Calculated properties

crystal; symmetry; method; result
Al3Ga3Ti4Zn2; Cm; HSE12s; unit cell volume (24 atoms) 370.6 Å³
Li2NaPb; Fm-3m; DFT (PBEsol); "unit cell volume (16 atoms) 336.3 Å³; volume per atom 21.02 Å³"